| compound | space group | case | method | phonon thermal conductivity [W/m·K] | lattice thermal conductivity without isotope scattering [W/m·K] | lattice thermal conductivity at a crystallite size of 100 nm [W/m·K] | lattice thermal diffusivity [mm²/s] | volumetric specific heat at constant volume [MJ/(m³ K)] | mode-heat-capacity-weighted average anharmonic linewidth as a percentage of frequency |
|---|---|---|---|---|---|---|---|---|---|
| cesium calcium nickel fluoride (Cs₄CaNi₃F₁₂) | R-3m | at 300 kelvin | r²SCAN+U | 1.9 | 1.9 | 1.5 | 0.84 | 2.21 | 3.1 |